DFT results

[r²SCAN] Mg3PtN (Pm-3m): cell volume (5 atoms) = 72.30 Å³
[GGA-PBE] LaPtAu (C2/m, monoclinic): cell volume = 278.6 Å³, number of formula units Z = 4, volume per atom = 23.22 Å³
[r²SCAN] InB3O6 (Ibam): cell volume (40 atoms) = 369.6 Å³
[TM] Mn2Fe5Pd3 (P2/m, monoclinic) (remark: doubtful): cell volume (Z = 1) = 124.9 Å³, volume per atom = 12.49 Å³
[MACE-MPA-0 (machine-learned potential)] LaAuZn2 (R3m, rhombohedral): cell volume (hexagonal axes, Z = 3) = 265.8 Å³, volume per atom = 22.15 Å³
[r²SCAN+rVV10] CrB-type ThRh: cell volume (Z = 4) = 183.0 Å³
[r²SCAN+U] Na6Cu3Ti2SnO12 (C2/m): cell volume (48 atoms) = 522.2 Å³
[PET-MAD-S 1.6 (machine-learned potential)] AlIn5As6 (P31m, trigonal): cell volume = 328.8 Å³, number of atoms in the cell = 12, volume per atom = 27.40 Å³
[PBE+D3(BJ)] GeSSe (P3m1, trigonal): cell volume = 62.37 Å³, number of atoms in the cell = 3, volume per atom = 20.79 Å³
[GGA-PBEsol] MgAl2O4 (Imma, orthorhombic): cell volume (28 atoms) = 261.5 Å³
[GGA-PBE] WTiCSi (R3m, rhombohedral): cell volume (hexagonal axes) = 157.7 Å³, number of atoms in the cell = 12, volume per atom = 13.14 Å³
[HSE] LiCaBi (Pnma): cell volume (12 atoms) = 312.1 Å³